{"formula": "NbF", "sg": "P-1, no. 2", "xc": "r2SCAN", "total magnetic moment [μB per formula unit]": 0.00}
{"formula": "Cd2GeO4", "sg": "R-3, no. 148", "xc": "r2SCAN", "total magnetic moment [μB per formula unit]": 0.00}
{"formula": "Cu2GeS3", "sg": "Imm2, no. 44", "xc": "r2SCAN", "total magnetic moment [μB per formula unit]": 0.00}
{"formula": "AgBa2SbO6", "sg": "I4/m", "xc": "r²SCAN+rVV10", "total magnetic moment [μB per formula unit]": 0.00}
{"formula": "Ni7Al", "sg": "Fm-3m, no. 225", "xc": "PBEsol+SOC", "total magnetic moment [μB per formula unit]": 2.50}
{"formula": "Heusler LuPd2In", "sg": "Fm-3m", "xc": "PBE", "total magnetic moment [μB per formula unit]": 0.00}
{"formula": "NaVO3", "sg": "Pm, no. 6", "xc": "r²SCAN+U", "total magnetic moment [μB per formula unit]": 0.00}
{"formula": "LiBeGa4As5", "sg": "I-4, no. 82", "xc": "HSEsol", "total magnetic moment [μB per formula unit]": 0.00}
{"formula": "CsLiNi12Sb2O18", "sg": "C2/m, no. 12", "xc": "r²SCAN+U", "total magnetic moment [μB per formula unit]": 0.00}
{"formula": "SrTa4O11", "sg": "P6_322, no. 182", "xc": "r2SCAN", "total magnetic moment [μB per formula unit]": 0.00}
{"formula": "SrSiC3", "sg": "P6/mmm, no. 191", "xc": "r2SCAN", "total magnetic moment [μB per formula unit]": 0.00}
{"formula": "MgNi2H4", "sg": "I4/mmm, no. 139", "xc": "r2SCAN", "total magnetic moment [μB per formula unit]": 0.00}
{"formula": "Nd2Zr3O9", "sg": "P-1, no. 2", "xc": "r2SCAN", "remark": "4f moments left out", "total magnetic moment [μB per formula unit]": 0.00}
{"formula": "CrSiF6", "sg": "P-1, no. 2", "xc": "r²SCAN+U", "total magnetic moment [μB per formula unit]": 4.0}
{"formula": "FeIr", "sg": "Pm-3m, no. 221", "xc": "r2SCAN", "total magnetic moment [μB per formula unit]": 0.00}
{"formula": "CuGeSbTe", "sg": "P3m1", "xc": "r²SCAN+rVV10", "total magnetic moment [μB per formula unit]": 0.00}
{"formula": "Rb2CoFeS4", "sg": "C2, no. 5", "xc": "r2SCAN", "total magnetic moment [μB per formula unit]": 1.00}
{"formula": "Ba2Cu(OH)6", "sg": "P2_1/c, no. 14", "xc": "r2SCAN", "total magnetic moment [μB per formula unit]": 0.00}
{"formula": "ZnMnTe2", "sg": "P-3m1", "xc": "LDA", "remark": "not the ground state", "total magnetic moment [μB per formula unit]": 4.65}
{"formula": "Ba2IrO5", "sg": "Pnma", "xc": "r²SCAN+rVV10", "total magnetic moment [μB per formula unit]": 0.00}
{"formula": "Al4GeSiTe2", "sg": "I-4, no. 82", "xc": "r²SCAN+rVV10", "total magnetic moment [μB per formula unit]": 0.00}
{"formula": "TaTiNb2O8", "sg": "Pmmm", "xc": "PBEsol", "total magnetic moment [μB per formula unit]": 0.14}
{"formula": "NiNb2O6", "sg": "C2/m, no. 12", "xc": "r2SCAN", "remark": "other calculations of this phase find no net moment", "total magnetic moment [μB per formula unit]": 2.00}
{"formula": "NbIBr3", "sg": "Cc, no. 9", "xc": "r²SCAN+D4", "total magnetic moment [μB per formula unit]": 0.00}